Simulation summary

ScZr2TiN4 [P2/m] by r2SCAN -> mean Bader basin volume (Sc) 8.6 Å³, mean Bader basin volume (Zr) 11.1 Å³, mean Bader basin volume (Ti) 8.5 Å³, mean Bader basin volume (N) 12.7 Å³
Sr3Cu2Al2 [Pbcm] by r2SCAN -> states at the Fermi level per eV per atom of its element (Sr 4d) 0.54, states at the Fermi level per eV per atom of its element (Cu 3d) 0.11, states at the Fermi level per eV per atom of its element (Al 3p) 0.82
BaLa2ZnS5 [I4/mcm], Mg on La's site, in the growth that favours it most by r2SCAN with HSE06 band edges -> formation energy with Fermi level in mid gap 0.86 eV
NbRu4CuAl4 [Amm2], (010) surface, 6.3 Å film by HSE06 -> calculated band gap 0.00 eV